Simulation summary

IrIn2 (space group C2/m) by GGA-PBEsol -> volume of the unit cell (Z = 4) 237.5 Å³
KCa3N12 (space group P6/mmm) by r²SCAN -> volume of the unit cell 215.2 Å³, number of atoms in the cell 16
Ca15Cu16MnO32 (space group I4/mmm) by r2SCAN+U -> volume of the unit cell 1489 Å³, number of formula units Z 2
Pd6TlSb (space group P4/mmm) by GGA-PBEsol -> volume of the unit cell 127.6 Å³, number of atoms in the cell 8
ordered TlSbTe0.5Se1.5 (space group R3m) by r²SCAN -> volume of the unit cell (hexagonal axes, 24 atoms) 735.8 Å³
Ga2Al4PAs5 (space group P3m1) by GGA-PBEsol -> volume of the unit cell 269.0 Å³, number of atoms in the cell 12
V3Ir2 (space group P4/mmm) by PET-OMAD-S (machine-learned potential) -> volume of the unit cell (Z = 2) 133.0 Å³, volume per atom 13.30 Å³
CdSbS2Cl (space group Pnma) by GGA-PBE -> volume of the unit cell (20 atoms) 488.8 Å³